DFT results

r2SCAN gives Y2MnSi2 in Ibam a conventional cell volume of 447.6 Å³ and a number of formula units Z of 4.
HSEsol gives HoAu2 in I4/mmm a conventional cell volume (6 atoms) of 119.0 Å³.
PBEsol gives K2MgGeS4 in I-42m a conventional cell volume (16 atoms) of 371.4 Å³.
HSE06 predicts that Cd2Zn3HgS5Te in P1 has a conventional cell volume of 288.0 Å³ and a number of formula units Z of 1.